Calculated properties

We ran DFT-r2SCAN on a pair of Al_Ge and Ge_Al antisite defects in rhombohedral YNiAl4Ge2 (yttrium nickel aluminum germanide) (R-3m) (charge: 0) and found that its total energy change on exchanging the positions of two nearby atoms is 1.86 eV. We ran DFT-r2SCAN on a pair of Mg_Zr and Zr_Mg antisite defects in tetragonal MgZrN2 (magnesium zirconium nitride) (I41/amd) (charge: 0) and found that its total energy change on exchanging the positions of two nearby atoms is 0.41 eV. We ran DFT-r2SCAN on Li and Nb on each other's sites in ferroelectric LiNbO3 (R3c) (charge: 0) and found that its total energy change on exchanging the positions of two nearby atoms is 1.86 eV. When Al and Ga on each other's sites in Ti4Ga5Al (P4/m) (charge: 0) is calculated with DFT-r2SCAN, the total energy change on exchanging the positions of two nearby atoms is 0.04 eV. When a pair of La_Se and Se_La antisite defects in rock-salt lanthanum monoselenide (Fm-3m) (charge: 0) is calculated with r²SCAN+rVV10 (remark: ends as another defect, in which an exchanged atom lies far from the site that it was given), the total energy change on exchanging the positions of two nearby atoms is 9.42 eV. We ran r²SCAN+U on Te and V on each other's sites in α-VO(TeO3) (P21/c) (charge: 0) and found that its total energy change on exchanging the positions of two nearby atoms is 2.94 eV.